We ran r2SCAN+rVV10 on VCsSe$_{3}$ (C222$_{1}$) and found that its average Bader volume of Cs is 34.8 Å^3, its average Bader volume of V is 9.5 Å^3 and its average Bader volume of Se is 31.7 Å^3. When Rb6Au2O (P21/c) is calculated with r2SCAN meta-GGA, the average Bader volume of Rb is 38.6 Å^3, the average Bader volume of Au is 62.0 Å^3 and the average Bader volume of O is 21.1 Å^3.